crystal & space group & theory & resistivity times mean free path along worst axis [×10⁻¹⁶ Ω m²] \\
\hline
Ti4Nb4Ru & Fmmm, #69 & r²SCAN & 12.9 \\